First-principles data

formula & space group & theory & result \\
\hline
Zn$_3$Sn & I4/mmm & PET-OMat-S (machine-learned potential) & unit cell volume 150.7 Å³; number of atoms in the cell 8 \\
PbZnTe$_2$ & P-4m2 & PET-OMAD-S (machine-learned potential) & cell volume V 144.4 Å³; number of formula units Z 1; volume per atom 36.09 Å³ \\
CsInHf$_2$O$_6$ & P4/mmm & SevenNet-l3i5 (machine-learned potential) & volume of the unit cell 143.4 Å³; number of formula units Z 1; volume per atom 14.34 Å³ \\
MoCu$_2$Al & F-43m & DFT-PBEsol & cell volume V 211.9 Å³; number of atoms in the cell 16; volume per atom 13.25 Å³ \\